Within r2SCAN+rVV10 and r2SCAN, Sn4TeS3 in Pm is found to have a hole polaron coupling constant (Froehlich alpha) of 0.769, a polaronic binding energy of a hole of 19 meV and an average LO phonon energy of 25 meV.